Simulation summary

formula, symmetry, functional, result
AsBa2NZn, No. 11, r²SCAN+rVV10, volume of the unit cell (10 atoms) 257.0 Å³; volume per atom 25.70 Å³
Cs2NbO6Ta, No. 225, revTPSS, volume of the unit cell 561.3 Å³; number of atoms in the cell 40
AuTaO4, C2/c, r²SCAN+rVV10, volume of the unit cell 308.9 Å³; number of atoms in the cell 24
AgCdVO4, Fdd2, r2SCAN, volume of the unit cell 763.8 Å³; number of formula units Z 8
Hg7Se3Te5Zn, No. 160, PET-OMAD-S (machine-learned potential), volume of the unit cell (hexagonal axes) 1517 Å³; number of formula units Z 3
Ir4W, No. 87, PBEsol, volume of the unit cell 143.0 Å³; number of atoms in the cell 10
GeO8Si2Sn, No. 5, SevenNet-l3i5+D3(BJ) (machine-learned potential), volume of the unit cell 386.5 Å³; number of formula units Z 2
AsB2In2Sb3, No. 115, r2SCAN, volume of the unit cell 195.2 Å³; number of formula units Z 1
InAl4P4As, Imm2, r2SCAN, volume of the unit cell 439.0 Å³; number of formula units Z 2
CSi, No. 61, r2SCAN, volume of the unit cell 832.8 Å³; number of formula units Z 40
GePt2Si, No. 26, PBE, volume of the unit cell 129.3 Å³; number of formula units Z 2
Cu2Hf3Sc, No. 99, r2SCAN, volume of the unit cell (6 atoms) 112.1 Å³; volume per atom 18.68 Å³
FeIr8, No. 139, r2SCAN, volume of the unit cell 252.2 Å³; number of formula units Z 2; volume per atom 14.01 Å³
KO2V, No. 166, r2SCAN, "volume of the unit cell (hexagonal axes, 12 atoms) 146.3 Å³"
HfPt2S4Se2, No. 164, rev-vdW-DF2, volume of the unit cell 187.8 Å³; number of formula units Z 1
B2 RuTi, No. 221, r2SCAN, volume of the unit cell 28.92 Å³; number of atoms in the cell 2; volume per atom 14.46 Å³
AsMn4Sb3, No. 194, r2SCAN, volume of the unit cell (16 atoms) 331.4 Å³; volume per atom 20.71 Å³
Ba2AuTl, Fm-3m, r2SCAN, volume of the unit cell (Z = 4) 562.9 Å³; volume per atom 35.18 Å³
cubic AsB, -, PBEsol, volume of the unit cell (Z = 4) 108.8 Å³
IrO4Ta, No. 14, PET-OMat-S (machine-learned potential), volume of the unit cell 139.7 Å³; number of atoms in the cell 12; volume per atom 11.64 Å³
Cd3Hg2S2Te3, No. 8, Stillinger-Weber (force field), volume of the unit cell 600.1 Å³; number of formula units Z 2
GeSSe3Sr3, No. 160, r²SCAN+rVV10, volume of the unit cell (hexagonal axes) 689.0 Å³; number of atoms in the cell 24
Al13S21Tl3, No. 8, r2SCAN, volume of the unit cell (148 atoms) 3448 Å³; volume per atom 23.30 Å³
Ge3N8Sn3, No. 146, PBEsol, "volume of the unit cell (hexagonal axes, 42 atoms) 552.7 Å³"